r2SCAN+U shifted to the HSE06 gap predicts that Na2MnF4 in Pbam has a refractive index in the long-wavelength limit of 1.41, an ε∞ of 1.98, a n at 589 nm of 1.42, a birefringence Δn at long wavelengths of 0.013, a Δn at 589 nm of 0.013 and an Abbe's number of 77.